Simulation summary

Pr3ReO8 [P2_1/c, monoclinic]
functional: DFT-r2SCAN
E_form: -3.02 eV/atom

RhAu5Zn8 [I-4, tetragonal]
functional: DFT-r2SCAN
E_form: -0.17 eV/atom

Y6Ni2Ga [Immm, orthorhombic]
functional: DFT-r2SCAN
E_form: -0.35 eV/atom

Ti4Ru5Sn [P4/mmm, tetragonal]
functional: MACE-MPA-0 (machine-learned potential)
E_form: -0.64 eV/atom

Ag2ZnGaS4 [I-4, tetragonal]
functional: DFT-r2SCAN
E_form: -0.52 eV/atom

Cs4CdZnSn2 [C2/m, monoclinic]
functional: DFT-PBEsol
E_form: -0.20 eV/atom

ordered Ba0.5Ca0.5Se [P4/nmm, tetragonal]
functional: r²SCAN+rVV10
E_form: -2.29 eV/atom

PtTi7 [Fm-3m]
functional: PET-OMAD-S (machine-learned potential)
E_form: -0.19 eV/atom